{"formula": "K₄Br₃Cl", "sg": "Pm-3m", "xc": "HSE06 hybrid DFT", "calculated minimum direct band gap [eV]": 5.85, "calculated energy gap including spin-orbit interaction [eV]": 5.69, "calculated smallest direct gap including spin–orbit coupling (SOC) [eV]": 5.69}
{"formula": "Li₄RhO₄", "sg": "P-1", "xc": "r2SCAN meta-GGA", "calculated minimum direct band gap [eV]": 0.22}